First-principles data

According to DFT-r2SCAN, Ca₂Pd₄Zn₃ (space group Cmce) has a mean Bader charge (Ca) of 1.38 e, a mean Bader charge (Pd) of -0.80 e and a mean Bader charge (Zn) of 0.15 e.
According to DFT-r2SCAN, CuIrS2 (space group P1) has a mean Bader charge (Cu) of 0.52 e, a mean Bader charge (Ir) of 0.56 e and a mean Bader charge (S) of -0.54 e.
At the r2SCAN+rVV10 level, C₁₄H₁₀CdN₆O₆ (space group C2/c) shows a mean Bader charge (Cd) of 1.36 e, a mean Bader charge (C) of 0.32 e, a mean Bader charge (O) of -0.58 e, a mean Bader charge (N) of -0.58 e and a mean Bader charge (H) of 0.11 e.
According to r2SCAN+rVV10, RbNaTl₂Cl₄ (space group P2/m) has a mean Bader charge (Rb) of 0.84 e, a mean Bader charge (Na) of 0.90 e, a mean Bader charge (Tl) of 0.72 e and a mean Bader charge (Cl) of -0.80 e.
At the r2SCAN+rVV10 level, C₁₀H₁₀N₄O (space group P1̄) shows a mean Bader charge (C) of 0.26 e, a mean Bader charge (H) of 0.19 e, a mean Bader charge (O) of -1.25 e and a mean Bader charge (N) of -0.81 e.
According to DFT-r2SCAN, W5As4 (space group I4/m) has a mean Bader charge (W) of 0.53 e and a mean Bader charge (As) of -0.67 e.
At the DFT-r2SCAN level, K2Au(IO3)5 (space group Cmc21) shows a mean Bader charge (K) of 0.90 e, a mean Bader charge (Au) of 1.27 e, a mean Bader charge (I) of 2.69 e and a mean Bader charge (O) of -1.10 e.
According to r2SCAN+U+rVV10, CsCu₄Cl₇ (space group Pmn2₁) has a mean Bader charge (Cs) of 0.89 e, a mean Bader charge (Cu) of 0.82 e and a mean Bader charge (Cl) of -0.59 e.
At the DFT-r2SCAN level, Li₇Ge₂ (space group Cmmm) shows a mean Bader charge (Li) of 0.84 e and a mean Bader charge (Ge) of -2.93 e.
According to r2SCAN+U, Bi2Cr3O8 (space group P63mc) has a mean Bader charge (Bi) of 1.88 e, a mean Bader charge (Cr) of 1.95 e and a mean Bader charge (O) of -1.20 e.
At the DFT-r2SCAN level, Ca₅GaAl₄Si₅ (space group P6̄m2) shows a mean Bader charge (Ca) of 1.36 e, a mean Bader charge (Ga) of -0.46 e, a mean Bader charge (Al) of 1.20 e and a mean Bader charge (Si) of -2.23 e.
At the DFT-r2SCAN level, CdGaSbO₅ (space group C2/c) shows a mean Bader charge (Cd) of 1.39 e, a mean Bader charge (Ga) of 1.96 e, a mean Bader charge (Sb) of 3.12 e and a mean Bader charge (O) of -1.29 e.
According to r2SCAN+rVV10, AuSn₃Te₂ (space group I4/mmm) has a mean Bader charge (Au) of -0.76 e, a mean Bader charge (Sn) of 0.68 e and a mean Bader charge (Te) of -0.63 e.
According to DFT-r2SCAN, Ag2Au3Ge (space group Cmmm) has a mean Bader charge (Ag) of 0.23 e, a mean Bader charge (Au) of -0.31 e and a mean Bader charge (Ge) of 0.47 e.
At the r2SCAN+rVV10 level, C16H14N4O (space group P21) shows a mean Bader charge (O) of -1.14 e and a mean Bader charge (N) of -0.80 e.
According to r2SCAN+rVV10, AuV2Te6 (space group C2/m) has a mean Bader charge (Au) of -0.24 e, a mean Bader charge (V) of 1.12 e and a mean Bader charge (Te) of -0.33 e.
According to DFT-r2SCAN, Li₈GeO₆ (space group P6₃cm) has a mean Bader charge (Li) of 0.88 e, a mean Bader charge (Ge) of 2.38 e and a mean Bader charge (O) of -1.57 e.
According to DFT-r2SCAN, RhPdPtSn (space group Pmmm) has a mean Bader charge (Rh) of -0.22 e, a mean Bader charge (Pd) of -0.19 e, a mean Bader charge (Pt) of -0.61 e and a mean Bader charge (Sn) of 1.01 e.
According to r2SCAN+U+rVV10, TlSn₂VBr₈ (space group P1̄) has a mean Bader charge (Tl) of 0.74 e, a mean Bader charge (Sn) of 1.20 e, a mean Bader charge (V) of 1.62 e and a mean Bader charge (Br) of -0.59 e.
According to DFT-r2SCAN, rock-salt TmP has a mean Bader charge (Tm) of 1.80 e and a mean Bader charge (P) of -1.80 e.
At the DFT-r2SCAN level, K₄ReO₅ (space group I4) shows a mean Bader charge (K) of 0.83 e, a mean Bader charge (Re) of 2.66 e and a mean Bader charge (O) of -1.20 e.
According to DFT-r2SCAN, Y2Ga5 (space group C2/m) has a mean Bader charge (Y) of 1.62 e and a mean Bader charge (Ga) of -0.65 e.
According to DFT-r2SCAN, Ba2Au4GaSi3 (space group P-4m2) has a mean Bader charge (Ba) of 1.29 e, a mean Bader charge (Au) of -0.94 e, a mean Bader charge (Ga) of 0.40 e and a mean Bader charge (Si) of 0.26 e.
At the DFT-r2SCAN level, PbGaF5 (space group C2/c) shows a mean Bader charge (Pb) of 1.67 e, a mean Bader charge (Ga) of 2.21 e and a mean Bader charge (F) of -0.78 e.